DFT results

At the GGA-PBEsol level, Mn2GaSi in P4/mmm, #123 (remark: without LO-TO splitting) shows an ω_max(Γ) of 384 1/cm.

According to r2SCAN+rVV10, C6H5NO5S in P-1, #2 has a 2p orbital population per N atom (occupied states) of 3.5, an occupied N 2p band center relative to the valence band maximum of -6.62 eV, a 3p orbital population per S atom (occupied states) of 1.5 and an occupied S 3p band center relative to the valence band maximum of -6.42 eV.

At the r²SCAN level, MgInAlS4 in I-4 shows a 5s orbital population per In atom (occupied states) of 0.9, an occupied In 5s band center relative to the valence band maximum of -5.78 eV, a 5p orbital population per In atom (occupied states) of 1.5, a 3p orbital population per Al atom (occupied states) of 1.6, a 3p orbital population per S atom (occupied states) of 4.9 and an occupied S 3p band center relative to the valence band maximum of -1.72 eV.

At the r²SCAN level, Y3AgZn8 in R3m shows a maximum ρλ over the transport axes of 25.4 ×10⁻¹⁶ Ω m².

According to r2SCAN with HSE06 band edges, Te on Bi's site in Zr2Pt2GaBi in I-42d (in the growth that favours it most) (remark: further charges may be stable) has a formation energy at the VBM for charge state +1 of -0.29 eV and a formation energy at the VBM for charge state 0 of 0.94 eV.

At the r2SCAN+rVV10 level, BeCdSn2Sb4 in I-42m, #121 shows a bulk modulus B_0 of 50 GPa.

According to PET-OMat-S (machine-learned potential), LaTi2GaC in P4/mmm, #123 has a volume per atom of 19.0 A^3/atom.

At the r²SCAN level, Y3Cu2Zn in P-3m1, #164 shows an electronic density of states at the Fermi level N(E_F) of 0.59 per eV per atom.

As measured, ZnO (F-43m) has a band gap of 3.27 eV (zinc blende). At the PBEsol+D3 level, B3 ZnO shows a calculated minimum vertical band gap of 0.604 eV.

According to r2SCAN + spin-orbit coupling, hole transport in Na3AgO2 in Ibam, #72 has a S at carrier concentration 1e+18 cm⁻³ and T = 900 K of 699 μV/K, a S at carrier concentration 1e+19 cm⁻³ and T = 900 K of 501 μV/K, a S at carrier concentration 1e+20 cm⁻³ and T = 900 K of 307 μV/K and a S at carrier concentration 1e+21 cm⁻³ and T = 900 K of 135 μV/K.

According to HSE, an arsenic monovacancy (V_As) in Sr3Al2As4 in C2/c, #15 (8f (0.16, 0.08, 0.57)) (remark: further charges may be stable) has a (0/-1) level relative to the valence band maximum of 1.33 eV and a (0/-1) level's depth below the conduction band minimum of 0.45 eV.

According to r2SCAN+rVV10, Bi2Ta3Se6 in P63/mcm has an imaginary dielectric function ε_2 (interband only) at 3 eV of 11 and an imaginary dielectric function ε_2 (interband only) at 5 eV of 10.

At the SevenNet-0 (machine-learned potential) level, Y2TaAs3O in Immm, #71 shows an E_form of -1.33 eV atom⁻¹.

According to r²SCAN, La2RhPt3Sn4 in P-4m2, #115 has an electronic density of states at the Fermi level N(E_F) of 0.56 per eV per atom.

According to r2SCAN+U+rVV10, CsYVCl6 in P312 has an EFG V_zz (V) of -0.154 ×10²¹ V/m², an asymmetry parameter η of the V EFG tensor of 0.00, a V quadrupolar coupling magnitude of 0.194 MHz, a highest V NQR frequency of 0.042 MHz, an EFG V_zz (Cl) of -5.09 ×10²¹ V/m² and an asymmetry parameter η of the Cl EFG tensor of 0.66.

At the r2SCAN+U level, FeGa2F9 in P-3m1, #164 shows a C11 of 198 GPa, a C12 of 70.1 GPa, a C13 of 101 GPa, a C33 of 168 GPa, a C44 of 95.4 GPa and a C14 of -44.0 GPa.

According to r²SCAN, Sc4ZrIn in Pmmm, #47 has a Curie temp. of 127 K, a mean-field ordering temperature of 176 K, a paramagnetic Curie–Weiss temperature of 176 K and an energy width of the spin-wave spectrum of 335 meV.

According to r2SCAN+rVV10 shifted to the HSE06 gap, LaAgP2Se6 in P-31c, #163 has a calculated blueshift of the absorption onset from the bandgap of 0.23 eV, a direct absorption edge (α = 10 μm⁻¹) of 2.93 eV, a coefficient of direct absorption for 589 nm light of 0.00 per μm and a theoretical maximum power conversion efficiency of a 0.5 μm thick solar cell from direct absorption of 11.6 %.

At the r²SCAN level, the Mössbauer signal from 121Sb nuclei in Ti4SbAs2P in P-3m1, #164 shows a δ(Sb) relative to InSb of 1.15 mm/s, a Sb quadrupole interaction eQV_zz of 2.78 mm/s, an EFG V_zz (Sb) of -6.34 ×10²¹ V/m² and an asymmetry parameter η of the Sb EFG tensor of 0.00.

At the r2SCAN+rVV10 level, fcc Au (111) grown on fcc Cu (111), lattice match 2 shows a work of interfacial separation of 2.81 J/m2, a shortest nearest-neighbour distance across the interface of 2.50 angstrom and a contact potential difference Φ(Au) − Φ(Cu) of 0.420 eV.

At the HSE level, HfV2TaC4 in Pmm2, #25 shows an E_form of -0.64 eV atom⁻¹.

According to DD-RSH-CAM, a lithium dopant on a beryllium site (Li_Be) in BeSnAsP in I212121, #24 has a (0/-1) level relative to the valence band maximum of 0.03 eV and a (0/-1) level's depth below the conduction band minimum of 1.38 eV.

According to r²SCAN, Na2UGeO6 in P42/m, #84 has an EFG V_zz (U) of 88.4 ×10²¹ V/m², an asymmetry parameter η of the U EFG tensor of 0.62, an EFG V_zz (Ge) of 3.76 ×10²¹ V/m², an asymmetry parameter η of the Ge EFG tensor of 0.00, a Ge quadrupolar coupling magnitude of 17.8 MHz and a highest Ge NQR frequency of 2.97 MHz.

At the rVV10 level, MnPt2PdCo2 in P4mm, #99 shows an electronic DOS in a window of about ±0.2 eV centered on the Fermi energy of 1.277 states/eV per atom, a spin polarisation of the electronic states near the Fermi level of 6.46 %, a polycrystalline shear modulus in the Voigt-Reuss-Hill approximation of 66.76 GPa, a Hill-averaged Young's modulus of 174.8 GPa, a C11 of 280.3 GPa and a C12 of 49.09 GPa.